First-principles data

compound  space group  case  theory  remark  result  expt.
Cu5FeSc2Ga3AlO13  P3m1  -  r2SCAN+U  -  crystal density 5.33 g cm⁻³; decomposition energy ΔEd (compound minus competing phases) 43 meV/atom  -
Y11Rh4Ga9 intermetallic  Cmmm  -  r2SCAN  -  plasma energy ħω_p 3.16 eV; root mean square (RMS) electron velocity on the Fermi surface 4.15 ×10⁵ m/s; ρ·λ 23.1 ×10⁻¹⁶ Ω m²; minimum unscreened plasma frequency 1.63 eV; ħω_p (max) 4.71 eV; ρ0λ along the best axis 11.4 ×10⁻¹⁶ Ω m²  -
NbFe4Pt intermetallic  F-43m  -  r2SCAN  -  elastic tensor component C11 299 GPa; elastic tensor component C12 152 GPa; elastic tensor component C44 122 GPa  -
NiTiTeO6  P-31c  -  r2SCAN+U  -  E_form -1.9 eV per atom  -
Ta3Bi5  Pmma  -  r2SCAN+rVV10  -  V/N 29 Å³/atom  -
Ca3PdNi  P21/m  (010) surface, 4.2 Å film  optPBE-vdW  -  work function Φ 2.9 eV  -
TiFe2Ir intermetallic  P4/mmm  -  r2SCAN  -  density of states at the Fermi level 0.41 per eV per atom  -
ordered Ag2S0.5Se0.5  P4mm  -  BLYP  doubtful: it relaxed to a cell whose proportions differ from the given one's by over 8%  V/N 32 Å³/atom  -
holmium manganese silicide (HoMn2Si2)  I4/mmm  -  r2SCAN  4f moments left out  magnetic moment 0.0 μB/atom  saturation moment per atom 1.33 μB (ThCr2Si2 type, powder, 4.2 K, at 20 kOe, Faraday method)
Ca11Al14O32  C2  Al on Ca's site, site 4c at 0.13 0.36 0.39  DD-RSH-CAM  further charges may be stable  donor level (1+/0) above Ev 6.15 eV; donor ionization energy (1+/0) 1.22 eV; acceptor ionization energy (0/1-) 6.74 eV; acceptor level (0/1-) below Ec 0.64 eV  -
Sc4Ru2PdZn  R-3m  -  r2SCAN  -  bulk elastic modulus 128 GPa  -
C15H17N3O2  P21  -  r2SCAN+rVV10  -  electron density-of-states effective mass 2.5 m_e; effective conduction band density of states (300 K) 1e+20 cm⁻³; energy offset of the second conduction band from the first 0.04 eV; effective mass of holes 14 m_e; DOS effective mass m*_DOS (holes) 12 m_e; valence band effective density of states Nv at 300 K 1.1e+21 cm⁻³  -